## C2 F5 Fe4 Li5 V2 (space group P4/nmm)
r2SCAN results
average volume per atom: 9.2 Å3/atom

## Mo1 Se4 Te2 W2 (space group P3m1), (0001) plane strained biaxially by +1.5%
r²SCAN+D3(BJ) results
strain energy E_s: 6.186 meV/atom
mean in-plane normal stress in the tension-positive convention: 2.919 GPa